DFT results

Calculations on Li2CdFeF6 [P1] with r2SCAN+U yield a cell volume of 112.6 Å³ and a number of atoms in the cell of 10. Calculations on MgZrPd2 [P63/mmc] with EAM (force field) (remark: doubtful: it relaxed to a cell whose proportions differ from the given one's by over 8%) yield a cell volume of 153.1 Å³ and a number of formula units Z of 2. Calculations on SrPbF4 [P4/nmm] with rev-vdW-DF2 yield a cell volume (Z = 2) of 197.5 Å³. With r2SCAN+D3(BJ), we obtain for C2H4S2 [Pna21] a cell volume (32 atoms) of 438.3 Å³. With DFT-r2SCAN, we obtain for ZnIn5 [I4/mcm] a cell volume (Z = 4) of 595.7 Å³. Calculations on Ni5Cu4 [I4/mmm] with EAM (force field) yield a cell volume (Z = 2) of 203.2 Å³. With DFT-PBE, we obtain for Zr3SnO8 [I-42m] a cell volume of 278.0 Å³ and a number of atoms in the cell of 24. Calculations on LuSc3Hf2C4 [C2] with PET-MAD-S 1.6 (machine-learned potential) yield a cell volume of 312.6 Å³ and a number of atoms in the cell of 20.